Q: What does r²SCAN+rVV10 with HSE06 band edges give for N on S's site in K2ThSeS2 (space group C2/m) (in the growth that favours it most) (remark: further charges may be stable)?
A: The ΔE_f(q = +2) with the Fermi energy at the VBM is 0.30 eV, the ΔE_f(q = +1) with the Fermi energy at the VBM is 0.93 eV and the ΔE_f(q = -1) with the Fermi energy at the VBM is 3.32 eV.

Q: What does r²SCAN+rVV10 with HSE06 band edges give for N vacancy in C6H4Ag2N8 (space group Pna21) (site 4a at 0.15 0.28 0.47, in equilibrium with the phases into which the crystal would decompose) (remark: further charges may be stable; Its formation energy is below zero at every Fermi level, so either the crystal takes up this defect in bulk, or a competing phase that would limit it isn't listed)?
A: The ΔE_f(q = +1) with the Fermi energy at the VBM is -2.56 eV and the ΔE_f(q = 0) with the Fermi energy at the VBM is -0.65 eV.

Q: What does r²SCAN with HSE06 band edges give for a Na-on-Mg antisite in monoclinic Na4MgTeO6 (space group #5) (at the chemical potential limit most favorable to the defect) (remark: further charges may be stable)?
A: The ΔE_f(q = +1) with the Fermi energy at the VBM is 1.47 eV, the ΔE_f(q = 0) with the Fermi energy at the VBM is 0.63 eV and the ΔE_f(q = -1) with the Fermi energy at the VBM is 2.44 eV.

Q: What does r²SCAN+rVV10 with HSE06 band edges give for Eu on Bi's site in tetradymite-type Bi2Te2Se (space group R-3m) (in the growth that favours it most) (remark: further charges may be stable)?
A: The ΔE_f(q = 0) with the Fermi energy at the VBM is 0.69 eV, the ΔE_f(q = -1) with the Fermi energy at the VBM is 0.97 eV and the ΔE_f(q = -2) with the Fermi energy at the VBM is 2.19 eV.

Task: estimate the r²SCAN+rVV10 with HSE06 band edges result for S-site N in rhombohedral ZrS2 (space group #166) (Wyckoff position 6c at (0, 0, 0.21), growth conditions giving the defect its lowest formation energy).
Answer: ΔE_f(q = +1) with the Fermi energy at the VBM 2.11 eV, ΔE_f(q = 0) with the Fermi energy at the VBM 2.11 eV and ΔE_f(q = -1) with the Fermi energy at the VBM 2.13 eV

Q: What does r²SCAN with HSE06 band edges give for Ba-site Cu in tetragonal perovskite BaTiO3 (at the chemical potential limit most favorable to the defect) (remark: By its imaginary polar vibration the perfect crystal would distort at 0 K, and these numbers are for the undistorted form)?
A: The ΔE_f(q = +1) with the Fermi energy at the VBM is -0.26 eV, the ΔE_f(q = 0) with the Fermi energy at the VBM is 1.11 eV and the ΔE_f(q = -1) with the Fermi energy at the VBM is 3.72 eV.

Task: estimate the r²SCAN+rVV10 with HSE06 band edges result for Se-site As in monoclinic In6Se7 (space group #11) (site 2e, (x, y, z) = (0.24, 0.25, 0.23), μ limit with the lowest defect E_form).
Answer: ΔE_f(q = 0) with the Fermi energy at the VBM 0.59 eV and ΔE_f(q = -1) with the Fermi energy at the VBM 0.59 eV

Task: estimate the r²SCAN with HSE06 band edges result for an O interstitial in rutile SnO2 (space group #136) (at the chemical potential limit most favorable to the defect).
Answer: ΔE_f(q = +2) with the Fermi energy at the VBM 2.72 eV, ΔE_f(q = +1) with the Fermi energy at the VBM 2.95 eV, ΔE_f(q = 0) with the Fermi energy at the VBM 3.73 eV, ΔE_f(q = -1) with the Fermi energy at the VBM 6.97 eV and ΔE_f(q = -2) with the Fermi energy at the VBM 10.19 eV

Q: What does r²SCAN with HSE06 band edges give for a vacancy on the Si sublattice in trigonal BaCa2MgSi2O8 (space group #147) (at the chemical potential limit most favorable to the defect)?
A: The ΔE_f(q = -3) with the Fermi energy at the VBM is 14.01 eV and the ΔE_f(q = -4) with the Fermi energy at the VBM is 17.50 eV.

Task: estimate the r²SCAN with HSE06 band edges result for B-site Ge in calcite-type InBO3 (space group #167) (at the chemical potential limit most favorable to the defect).
Answer: ΔE_f(q = +1) with the Fermi energy at the VBM -1.48 eV and ΔE_f(q = -1) with the Fermi energy at the VBM 6.51 eV

Task: estimate the r²SCAN with HSE06 band edges result for a vacancy on the Si sublattice in tetragonal Cd2SnSiP4 (space group #82) (at the chemical potential limit most favorable to the defect).
Answer: ΔE_f(q = -2) with the Fermi energy at the VBM 4.99 eV, ΔE_f(q = -3) with the Fermi energy at the VBM 7.30 eV and ΔE_f(q = -4) with the Fermi energy at the VBM 9.12 eV

Task: estimate the r²SCAN with HSE06 band edges result for N-site P in orthorhombic Ca4PdN2 (space group #63) (at the chemical potential limit most favorable to the defect).
Answer: ΔE_f(q = +3) with the Fermi energy at the VBM 1.78 eV and ΔE_f(q = +2) with the Fermi energy at the VBM 1.87 eV

Q: What does r²SCAN with HSE06 band edges give for Li on Mg's site in CuMg2GaSe4 (space group I-42m) (in the growth that favours it most) (remark: further charges may be stable)?
A: The ΔE_f(q = 0) with the Fermi energy at the VBM is 0.77 eV and the ΔE_f(q = -1) with the Fermi energy at the VBM is 1.26 eV.

Q: What does r²SCAN with HSE06 band edges give for Hg-site La in tetragonal MgHgZn2S4 (space group #121) (at the chemical potential limit most favorable to the defect) (remark: further charges may be stable)?
A: The ΔE_f(q = +1) with the Fermi energy at the VBM is 0.25 eV and the ΔE_f(q = -1) with the Fermi energy at the VBM is 5.44 eV.

Task: estimate the r²SCAN with HSE06 band edges result for an O interstitial in triclinic Bi7Ta3O18 (space group #1) (at the chemical potential limit most favorable to the defect) (remark: further charges may be stable).
Answer: ΔE_f(q = 0) with the Fermi energy at the VBM 2.30 eV

Q: What does r²SCAN+rVV10 with HSE06 band edges give for Se-site Br in monoclinic Sb4(P2Se6)3 (space group #14) (site 4e, (x, y, z) = (0.43, 0.14, 0.38), μ limit with the lowest defect E_form)?
A: The ΔE_f(q = +1) with the Fermi energy at the VBM is -0.14 eV and the ΔE_f(q = -1) with the Fermi energy at the VBM is 2.44 eV.